tetragonal Pd2AlI (space group I4/mmm) was studied in DFT (r2SCAN), where its solar-weighted absorptance of a planar surface equals 60 %, its Q_LSP (−ε′/ε″) at 633 nm equals 0.00, its spectral reflectance at 633 nm equals 38 % and its luminous transmittance in daylight (10 nm film) equals 48 %.
Within DFT (r2SCAN), rhombohedral AgSn5As3P (space group R3m) is found to have a solar-weighted absorptance of a planar surface of 26 %, a Q_LSP (−ε′/ε″) at 633 nm of 0.33, a spectral reflectance at 633 nm of 69 %, a luminous transmittance in daylight (10 nm film) of 11 %, a polarization-dependent reflectance difference (633 nm) of 4 points and a mean imaginary relative permittivity ε″ due to interband transitions in the 800–2500 nm range of 61.1.
BaCu2As2 (space group P4/nmm) was studied in DFT (r2SCAN), where its solar-weighted absorptance of a planar surface equals 51 %, its Q_LSP (−ε′/ε″) at 555 nm equals 0.00, its spectral reflectance at 555 nm equals 28 %, its luminous transmittance in daylight (10 nm film) equals 54 %, its polarization-dependent reflectance difference (555 nm) equals 16 points and its plasma frequency anisotropy ω_p,mid/ω_p,max along the principal axes equals 1.
Within DFT (r2SCAN), rhombohedral Hf2CN (space group R-3m) is found to have a solar-weighted absorptance of a planar surface of 37 %, a Q_LSP (−ε′/ε″) at 633 nm of 0.93, a spectral reflectance at 633 nm of 54 %, a luminous transmittance in daylight (10 nm film) of 70 %, a polarization-dependent reflectance difference (633 nm) of 10 points and a plasma frequency anisotropy ω_p,mid/ω_p,max along the principal axes of 1.
Within DFT (r2SCAN), CsCl-type CaCd is found to have a solar-weighted absorptance of a planar surface of 30 %, a Q_LSP (−ε′/ε″) at 555 nm of 0.00, a spectral reflectance at 555 nm of 33 %, a luminous transmittance in daylight (10 nm film) of 38 % and a polarization-dependent reflectance difference (555 nm) of 0 points.
tetragonal Mg5Ga2Sn (space group P4/mmm) was studied in DFT (r2SCAN), where its solar-weighted absorptance of a planar surface equals 21 %, its Q_LSP (−ε′/ε″) at 633 nm equals 0.85, its spectral reflectance at 633 nm equals 75 %, its luminous transmittance in daylight (10 nm film) equals 16 %, its polarization-dependent reflectance difference (633 nm) equals 2 points and its mean imaginary relative permittivity ε″ due to interband transitions in the 800–2500 nm range equals 38.8.
rhombohedral Nb2Ga7C (space group R-3m) was studied in DFT (r2SCAN), where its solar-weighted absorptance of a planar surface equals 22 %, its Q_LSP (−ε′/ε″) at 532 nm equals 1.12, its spectral reflectance at 532 nm equals 80 %, its luminous transmittance in daylight (10 nm film) equals 9 % and its polarization-dependent reflectance difference (532 nm) equals 7 points.
TiAl3-type Pd3In (space group I4/mmm) was studied in DFT (r2SCAN), where its solar-weighted absorptance of a planar surface equals 36 %, its Q_LSP (−ε′/ε″) at 800 nm equals 0.23, its spectral reflectance at 800 nm equals 63 % and its luminous transmittance in daylight (10 nm film) equals 25 %.
Within DFT (r2SCAN), cubic CuGaAl (space group F-43m) is found to have a solar-weighted absorptance of a planar surface of 28 %, a Q_LSP (−ε′/ε″) at 250 nm of 1.00, a spectral reflectance at 250 nm of 62 %, a luminous transmittance in daylight (10 nm film) of 32 %, a polarization-dependent reflectance difference (250 nm) of 0 points and a plasma frequency anisotropy ω_p,mid/ω_p,max along the principal axes of 1.
Within DFT (r2SCAN), hexagonal ZrNiP (space group P6_3/mmc) is found to have a solar-weighted absorptance of a planar surface of 52 %, a Q_LSP (−ε′/ε″) at 633 nm of 0.00, a spectral reflectance at 633 nm of 44 %, a luminous transmittance in daylight (10 nm film) of 31 %, a polarization-dependent reflectance difference (633 nm) of 6 points and a plasma frequency anisotropy ω_p,mid/ω_p,max along the principal axes of 0.84.
Within DFT (r2SCAN), tetragonal SrCaCu2O4 (space group I4/mmm) is found to have a solar-weighted absorptance of a planar surface of 55 %, a Q_LSP (−ε′/ε″) at 633 nm of 0.00, a spectral reflectance at 633 nm of 37 % and a polarization-dependent reflectance difference (633 nm) of 35 points.
Sr2Ru2Ge (space group Immm) was studied in DFT (r2SCAN), where its solar-weighted absorptance of a planar surface equals 45 %, its Q_LSP (−ε′/ε″) at 633 nm equals 0.22, its spectral reflectance at 633 nm equals 56 %, its luminous transmittance in daylight (10 nm film) equals 37 %, its polarization-dependent reflectance difference (633 nm) equals 29 points and its mean imaginary relative permittivity ε″ due to interband transitions in the 800–2500 nm range equals 26.3.
Within r2SCAN+rVV10, rhombohedral Y5IrTe4 (space group R-3m) is found to have a solar-weighted absorptance of a planar surface of 53 %, a plasma frequency anisotropy ω_p,mid/ω_p,max along the principal axes of 1 and an average 400–700 nm optical absorption per particle volume for a small spherical nanoparticle in water of 15.5 μm² per μm³.
Within DFT (r2SCAN), orthorhombic Sc2Pt (space group Pnma) is found to have a solar-weighted absorptance of a planar surface of 49 %, a Q_LSP (−ε′/ε″) at 633 nm of 0.01, a spectral reflectance at 633 nm of 53 %, a luminous transmittance in daylight (10 nm film) of 31 %, a polarization-dependent reflectance difference (633 nm) of 3 points and a plasma frequency anisotropy ω_p,mid/ω_p,max along the principal axes of 0.88.
Within DFT (r2SCAN), tetragonal Mg4Pt3 (space group P4/mmm) is found to have a solar-weighted absorptance of a planar surface of 28 %, a Q_LSP (−ε′/ε″) at 633 nm of 0.93, a spectral reflectance at 633 nm of 72 % and a luminous transmittance in daylight (10 nm film) of 34 %.
Within DFT (r2SCAN), Hf3Si2 (space group P4/mbm) is found to have a solar-weighted absorptance of a planar surface of 48 %, a Q_LSP (−ε′/ε″) at 633 nm of 0.00, a spectral reflectance at 633 nm of 49 %, a polarization-dependent reflectance difference (633 nm) of 0 points and a plasma frequency anisotropy ω_p,mid/ω_p,max along the principal axes of 0.82.
Within DFT (r2SCAN), trigonal Pd2Ga3 (space group P-3m1) is found to have a solar-weighted absorptance of a planar surface of 41 %, a Q_LSP (−ε′/ε″) at 633 nm of 0.00, a spectral reflectance at 633 nm of 55 %, a luminous transmittance in daylight (10 nm film) of 20 %, a polarization-dependent reflectance difference (633 nm) of 6 points and a mean imaginary relative permittivity ε″ due to interband transitions in the 800–2500 nm range of 19.8.
hexagonal ZrCuSb (space group P6_3/mmc) was studied in DFT (r2SCAN), where its solar-weighted absorptance of a planar surface equals 47 %, its Q_LSP (−ε′/ε″) at 555 nm equals 0.00, its spectral reflectance at 555 nm equals 50 %, its luminous transmittance in daylight (10 nm film) equals 23 % and its polarization-dependent reflectance difference (555 nm) equals 0 points.
tetragonal LiNiN (space group P4/mmm) was studied in r2SCAN+rVV10, where its solar-weighted absorptance of a planar surface equals 48 %, its Q_LSP (−ε′/ε″) at 633 nm equals 1.18, its spectral reflectance at 633 nm equals 50 %, its luminous transmittance in daylight (10 nm film) equals 49 % and its polarization-dependent reflectance difference (633 nm) equals 55 points.
Within DFT (r2SCAN), orthorhombic NaAuSn (space group Pnma) is found to have a solar-weighted absorptance of a planar surface of 40 %, a Q_LSP (−ε′/ε″) at 633 nm of 0.18, a spectral reflectance at 633 nm of 59 % and a luminous transmittance in daylight (10 nm film) of 23 %.
hexagonal YMgPd (space group P-62m) was studied in DFT (r2SCAN), where its solar-weighted absorptance of a planar surface equals 35 %, its Q_LSP (−ε′/ε″) at 633 nm equals 0.57, its spectral reflectance at 633 nm equals 62 %, its luminous transmittance in daylight (10 nm film) equals 35 %, its polarization-dependent reflectance difference (633 nm) equals 0 points and its plasma frequency anisotropy ω_p,mid/ω_p,max along the principal axes equals 0.65.
orthorhombic Mg2Cu (space group Fddd) was studied in r2SCAN+rVV10, where its solar-weighted absorptance of a planar surface equals 16 %, its Q_LSP (−ε′/ε″) at 633 nm equals 2.30 and its spectral reflectance at 633 nm equals 87 %.
HfTe3 (space group Cmcm) was studied in DFT (r2SCAN), where its solar-weighted absorptance of a planar surface equals 49 %, its Q_LSP (−ε′/ε″) at 633 nm equals 0.00, its spectral reflectance at 633 nm equals 43 % and its luminous transmittance in daylight (10 nm film) equals 29 %.
Within DFT (r2SCAN), hexagonal YHg3 (space group P6_3/mmc) is found to have a solar-weighted absorptance of a planar surface of 29 %, a Q_LSP (−ε′/ε″) at 300 nm of 0.43, a spectral reflectance at 300 nm of 49 % and a luminous transmittance in daylight (10 nm film) of 30 %.